According to HSE12s+SOC, Mg4PdIn (I422) has a conventional cell volume of 253.6 Å³ and a number of atoms in the cell of 12.

According to r2SCAN+rVV10, Cs2Cd5Sb4 (Cmcm) has a conventional cell volume (44 atoms) of 1410 Å³.

According to r2SCAN, Hg-1201 (P4/mmm) has a conventional cell volume (8 atoms) of 145.5 Å³.

According to HSE06, Mo6NiRh (Pm-3) has a conventional cell volume of 116.6 Å³, a number of atoms in the cell of 8 and a volume per atom of 14.57 Å³.

At the r2SCAN level, ThAu2Al2 (P4/nmm) shows a conventional cell volume of 201.3 Å³ and a number of formula units Z of 2.

According to LDA, cadmium metaniobate (C2/m) has a conventional cell volume (Z = 2) of 230.6 Å³ and a volume per atom of 12.81 Å³.

At the MACE-MPA-0 (machine-learned potential) level, CsYSn2O6 (I-42m) shows a conventional cell volume of 280.2 Å³ and a number of formula units Z of 2.

According to HSE06+D3, GeSi2Te5 (P2_1/c) has a conventional cell volume of 954.9 Å³ and a number of atoms in the cell of 32.

At the PBEsol level, CaAu5 (P6/mmm) shows a conventional cell volume (6 atoms) of 120.6 Å³.

According to r2SCAN+rVV10, BaGdCuTe2Se (Cmcm) has a conventional cell volume of 695.8 Å³ and a number of formula units Z of 4.

At the PBEsol level, caesium lead bromide (I4/mcm) shows a conventional cell volume (20 atoms) of 784.0 Å³.

At the r2SCAN level, InAl3O6 (R3) shows a conventional cell volume (hexagonal axes) of 282.6 Å³ and a number of formula units Z of 3.